Simulation summary

Crystal & Symmetry & Functional & Average first-shell bond length around the Cl site [angstrom] \\
\hline
monoclinic Pb2PtMoCl12 & C2/m, #12 & PBE & 2.371 \\